Simulation summary

According to SevenNet-0 (machine-learned potential), tetragonal vanadium molybdenum nitride VMoN (space group No. 129) has a lowest optical phonon at the zone centre (negative if imaginary) of 67.34 cm⁻¹.
At the r2SCAN+U+rVV10 level, trigonal potassium strontium vanadium chloride KSrVCl₆ (space group No. 163) shows an electron mass (in the ab plane) of 12 m_e and an electron mass (along c) of 12 m_e.
According to r2SCAN+rVV10 with HSE06 band edges, a lithium atom occupying a strontium lattice site in tetragonal SrBiS₂F (space group No. 129) (under the most favorable growth conditions for the defect) (remark: further charges may be stable; By its imaginary polar vibration the perfect crystal would distort at 0 K, and these numbers are for the undistorted form) has a formation energy with Fermi level in mid gap of 1.49 eV.
At the r2SCAN+rVV10 with HSE06 band edges level, I on Te's site in sulvanite-type Cu3VTe4 (space group P-43m) (remark: further charges may be stable) shows a zero phonon line (electron capture at charge +1) of 0.69 eV, a relaxation energy (electron capture at charge +1) of 0.10 eV, a mean phonon energy (electron capture at charge +1) of 18 meV and an emission peak if radiative (electron capture at charge +1) of 0.59 eV.
At the r2SCAN+rVV10 level, rhombohedral strontium palladium chloride SrPdCl₆ (space group No. 166) shows a gap slope with pressure of -117 meV/GPa, a theoretical gap slope with log volume of 1.84 eV, a theoretical least direct gap slope with log volume of 2.06 eV and a hydrostatic bulk modulus of 15.7 GPa.
According to r2SCAN with HSE06 band edges, a missing strontium atom in monoclinic strontium scandium aluminum oxide Sr₆Sc₂Al₄O₁₅ (space group No. 5) (Wyckoff 4c, x = 0.16, y = 0.55, z = 0.97, in the chemical potential limit that most favors the defect) has a formation energy with Fermi level at valence band top (charge +2) of 3.17 eV, a formation energy with Fermi level at valence band top (charge +1) of 4.23 eV, a formation energy with Fermi level at valence band top (charge 0) of 4.24 eV, a formation energy with Fermi level at valence band top (charge -1) of 5.54 eV and a formation energy with Fermi level at valence band top (charge -2) of 6.46 eV.
According to r2SCAN, orthorhombic tantalum iron germanide TaFeGe (space group No. 62) (non-spin-polarized) has a volume of 13.9 Å³/atom.
According to r2SCAN, Sr2TmBiO6 (space group R-3) has a volume of 14.6 Å³/atom.
According to HSE06, C on As's site in ZnAlAsSe (space group R3m) has a transition level above valence band (0/-1) of 0.08 eV and a transition level below conduction band (0/-1) of 2.34 eV.
At the r2SCAN level, RhIr2Pt2 (space group C2/m) shows a shear modulus of 155 GPa, a Young's modulus of 401 GPa, a Poisson ratio of 0.29, a density of 20.1 g/cm³, a hydrostatic bulk modulus of 316 GPa and a universal anisotropy index of 0.20.
At the r2SCAN level, monoclinic Y₆C₂OS₃ (space group No. 12) shows a mean Bader charge (Y) of 1.82 e, a mean Bader charge (C) of -2.36 e, a mean Bader charge (O) of -1.55 e and a mean Bader charge (S) of -1.54 e.
At the LDA level, orthorhombic intermetallic Mg₂Ir₃Zn₃ (space group No. 38) shows a theoretical band gap of 0.00 eV.